Calculated properties

tetragonal MoPd6Cu (space group P4/mmm, #123) was studied in r2SCAN, where its distance between the nearest molybdenum and palladium atoms equals 2.72 angstrom, its nearest-neighbour spacing d(Pd–Pd) equals 2.72 angstrom and its distance between the nearest palladium and copper atoms equals 2.75 angstrom.